Calculated properties

Crystal & Symmetry & Theory & Remark & Result \\
\hline
Sc4TiN5 & I4/mmm & r2SCAN meta-GGA & - & unit cell volume (Z = 2) 218.8 Å³; volume per atom 10.94 Å³ \\
Ni4As3Bi & Imm2 & PET-OMat-S (machine-learned potential) & doubtful: it relaxed to a cell whose proportions differ from the given one's by over 8% & unit cell volume 251.4 Å³; number of formula units Z 2 \\
Al2O3 & R3m & rigid-ion Morse (force field) & - & unit cell volume (hexagonal axes) 131.8 Å³; number of formula units Z 3 \\
GaAlSb2 & P-4m2 & PET-OMAD-S (machine-learned potential) & - & unit cell volume 115.3 Å³; number of atoms in the cell 4 \\
AuCu3O8 & Amm2 & DFT (PBE) & - & unit cell volume (24 atoms) 292.9 Å³ \\
Zn2SSe & F-43m & MACE-MPA-0 (machine-learned potential) & - & unit cell volume (64 atoms) 1405 Å³ \\
HfMo3SSe5Te2 & Pm & r²SCAN+rVV10 & - & unit cell volume 267.9 Å³; number of formula units Z 1; volume per atom 22.32 Å³ \\
LaNi3P2 & C2/m & r2SCAN meta-GGA & - & unit cell volume 355.4 Å³; number of atoms in the cell 24 \\
Ru2CuAl3 & Cmmm & SevenNet-l3i5 (machine-learned potential) & - & unit cell volume 161.3 Å³; number of atoms in the cell 12 \\
Zr27O49 & P3m1 & DFT (PBEsol) & doubtful: the cell isn't fully relaxed & unit cell volume 870.2 Å³; number of formula units Z 1; volume per atom 11.45 Å³ \\
Rb3NbO4 & I-42m & HSE06 hybrid DFT & - & unit cell volume (16 atoms) 393.8 Å³; volume per atom 24.61 Å³ \\
In3AsSb2 & P-3m1 & OFR2 & - & unit cell volume (Z = 1) 154.8 Å³ \\
Ni2Se3 & R-3m & rev-vdW-DF2 & - & unit cell volume (hexagonal axes) 519.7 Å³; number of formula units Z 6; volume per atom 17.32 Å³ \\
HfTiNi2Ge4 & P4mm & DFT (PBEsol) & - & unit cell volume 118.7 Å³; number of formula units Z 1 \\
In3Ga3AsP5 & Pm & r²SCANh & - & unit cell volume (Z = 2) 584.5 Å³ \\
InAl2P3 & R3 & PET-MAD-S 1.6 (machine-learned potential) & - & unit cell volume (hexagonal axes, Z = 6) 797.8 Å³ \\